Calculated properties

HfTi₂C in Cmmm, #65
functional: r2SCAN meta-GGA
C_abs/V of a small sphere in water (400–700 nm): 19 μm²/μm³
C_abs/V of a small sphere in water (700–1350 nm): 5.3 μm²/μm³

Cu4Zn in C2/m
functional: r2SCAN meta-GGA
C_abs/V of a small sphere in water (400–700 nm): 30 μm²/μm³
C_abs/V of a small sphere in water (700–1350 nm): 0.61 μm²/μm³

LaHfZn₁₇ in R3m, #160
functional: r2SCAN meta-GGA
C_abs/V of a small sphere in water (400–700 nm): 8.9 μm²/μm³
C_abs/V of a small sphere in water (700–1350 nm): 3.7 μm²/μm³

La₂ScPt₇P₃ in I4̄m2, #119
functional: r2SCAN meta-GGA
C_abs/V of a small sphere in water (400–700 nm): 14 μm²/μm³
C_abs/V of a small sphere in water (700–1350 nm): 4.3 μm²/μm³